La3GaO (Pm-3m); PBEsol; minimum optical phonon frequency ω_min at the Γ point (imaginary modes negative) 80.20 cm^-1; orientation-averaged linear thermal expansion coefficient α_L(300 K) 10.13 ppm/°C; mode-averaged Grüneisen parameter at T = 300 K 1.398; constant-pressure heat capacity at 300 K 120.70 J/(mol K); entropy at 298.15 K 201.70 J/(mol K)
double perovskite Ba2ScNbO6; PBEsol; minimum optical phonon frequency ω_min at the Γ point (imaginary modes negative) 95.80 cm^-1; orientation-averaged linear thermal expansion coefficient α_L(300 K) 8.168 ppm/°C; mode-averaged Grüneisen parameter at T = 300 K 1.591; constant-pressure heat capacity at 300 K 207.9 J/(mol K); entropy at 298.15 K 234.2 J/(mol K)
ScInN2 (No. 164); PBEsol; minimum optical phonon frequency ω_min at the Γ point (imaginary modes negative) 76.94 cm^-1; orientation-averaged linear thermal expansion coefficient α_L(300 K) 9.639 ppm/°C; mode-averaged Grüneisen parameter at T = 300 K 2.007; constant-pressure heat capacity at 300 K 82.24 J/(mol K); entropy at 298.15 K 83.36 J/(mol K)
MgAg2GeS4 (No. 111); r²SCAN; minimum optical phonon frequency ω_min at the Γ point (imaginary modes negative) 32.87 cm^-1; orientation-averaged linear thermal expansion coefficient α_L(300 K) 4.679 ppm/°C; mode-averaged Grüneisen parameter at T = 300 K 0.512; constant-pressure heat capacity at 300 K 181.44 J/(mol K); entropy at 298.15 K 274.56 J/(mol K)
Ba2AsCl (No. 166); PET-OMAD-S (machine-learned potential); minimum optical phonon frequency ω_min at the Γ point (imaginary modes negative) 72.36 cm^-1; orientation-averaged linear thermal expansion coefficient α_L(300 K) 27.49 ppm/°C; mode-averaged Grüneisen parameter at T = 300 K 1.866; constant-pressure heat capacity at 300 K 102.48 J/(mol K); entropy at 298.15 K 187.92 J/(mol K)
In2Te5 (I4/m); PET-OMAD-S (machine-learned potential); minimum optical phonon frequency ω_min at the Γ point (imaginary modes negative) 38.45 cm^-1; orientation-averaged linear thermal expansion coefficient α_L(300 K) 15.04 ppm/°C; linear thermal expansivity normal to the c-axis at 300 K 9.554 ppm/°C; linear expansion coefficient α_∥c at 300 K 26.01 ppm/°C; mode-averaged Grüneisen parameter at T = 300 K 0.844; constant-pressure heat capacity at 300 K 172.62 J/(mol K)
GeHfO3 (No. 160); PET-OMAD-S (machine-learned potential); minimum optical phonon frequency ω_min at the Γ point (imaginary modes negative) 159.7 cm^-1; orientation-averaged linear thermal expansion coefficient α_L(300 K) 2.436 ppm/°C; mode-averaged Grüneisen parameter at T = 300 K 0.348; constant-pressure heat capacity at 300 K 101.10 J/(mol K); entropy at 298.15 K 116.70 J/(mol K)
PtCu (No. 59); PET-OMAD-S (machine-learned potential); minimum optical phonon frequency ω_min at the Γ point (imaginary modes negative) 94.28 cm^-1; orientation-averaged linear thermal expansion coefficient α_L(300 K) 12.41 ppm/°C; mode-averaged Grüneisen parameter at T = 300 K 2.586; constant-pressure heat capacity at 300 K 49.24 J/(mol K); entropy at 298.15 K 74.30 J/(mol K)
Al4PAs3 (No. 121); PET-OMAD-S (machine-learned potential); minimum optical phonon frequency ω_min at the Γ point (imaginary modes negative) 94.12 cm^-1; orientation-averaged linear thermal expansion coefficient α_L(300 K) 3.054 ppm/°C; mode-averaged Grüneisen parameter at T = 300 K 0.399; constant-pressure heat capacity at 300 K 174.72 J/(mol K); entropy at 298.15 K 214.08 J/(mol K)
Ga3P2As (No. 31); PBEsol; minimum optical phonon frequency ω_min at the Γ point (imaginary modes negative) 64.40 cm^-1; orientation-averaged linear thermal expansion coefficient α_L(300 K) 5.069 ppm/°C; mode-averaged Grüneisen parameter at T = 300 K 0.681; constant-pressure heat capacity at 300 K 134.28 J/(mol K); entropy at 298.15 K 172.98 J/(mol K)
Sc2AlN3 (No. 11); PBEsol; minimum optical phonon frequency ω_min at the Γ point (imaginary modes negative) 170.3 cm^-1; orientation-averaged linear thermal expansion coefficient α_L(300 K) 8.214 ppm/°C; mode-averaged Grüneisen parameter at T = 300 K 1.843; constant-pressure heat capacity at 300 K 111.78 J/(mol K); entropy at 298.15 K 87.24 J/(mol K)
MgSnSe2 (No. 166); PBEsol; minimum optical phonon frequency ω_min at the Γ point (imaginary modes negative) 69.22 cm^-1; orientation-averaged linear thermal expansion coefficient α_L(300 K) 18.60 ppm/°C; linear thermal expansivity normal to the c-axis at 300 K 16.84 ppm/°C; linear expansion coefficient α_∥c at 300 K 22.13 ppm/°C; mode-averaged Grüneisen parameter at T = 300 K 1.983; constant-pressure heat capacity at 300 K 99.72 J/(mol K)
Ta3Pd (No. 65); r²SCAN; minimum optical phonon frequency ω_min at the Γ point (imaginary modes negative) 59.77 cm^-1; orientation-averaged linear thermal expansion coefficient α_L(300 K) 7.412 ppm/°C; mode-averaged Grüneisen parameter at T = 300 K 1.937; constant-pressure heat capacity at 300 K 100.20 J/(mol K); entropy at 298.15 K 157.48 J/(mol K)
δ′-NbN; r²SCAN; minimum optical phonon frequency ω_min at the Γ point (imaginary modes negative) 174.6 cm^-1; orientation-averaged linear thermal expansion coefficient α_L(300 K) 4.783 ppm/°C; linear thermal expansivity normal to the c-axis at 300 K 5.986 ppm/°C; linear expansion coefficient α_∥c at 300 K 2.376 ppm/°C; mode-averaged Grüneisen parameter at T = 300 K 1.658; constant-pressure heat capacity at 300 K 37.38 J/(mol K) [experiment: NbN (cubic B1, Fm-3m): linear thermal expansion coefficient = 10 10⁻⁶/K (273 to 1273 K); NbN (cubic, Fm-3m): linear thermal expansion coefficient = 10.1 10⁻⁶/K (293 to 1273 K), heat capacity = 45 J/(mol K); NbN (fcc, Fm-3m): linear thermal expansion coefficient = 10.1 10⁻⁶/K]
Zr2S (No. 164); r²SCAN; minimum optical phonon frequency ω_min at the Γ point (imaginary modes negative) 125.0 cm^-1; orientation-averaged linear thermal expansion coefficient α_L(300 K) 6.767 ppm/°C; linear thermal expansivity normal to the c-axis at 300 K 3.985 ppm/°C; linear expansion coefficient α_∥c at 300 K 12.33 ppm/°C; mode-averaged Grüneisen parameter at T = 300 K 1.371; constant-pressure heat capacity at 300 K 69.48 J/(mol K)
TaCu2Al (P4/mmm); PBEsol; minimum optical phonon frequency ω_min at the Γ point (imaginary modes negative) 133.7 cm^-1; orientation-averaged linear thermal expansion coefficient α_L(300 K) 10.70 ppm/°C; mode-averaged Grüneisen parameter at T = 300 K 1.868; constant-pressure heat capacity at 300 K 96.04 J/(mol K); entropy at 298.15 K 129.72 J/(mol K)